Formula  Method  Unit cell volume (hexagonal axes, 6 atoms) [Å³]
gray As  PET-OMat-S (machine-learned potential)  135.4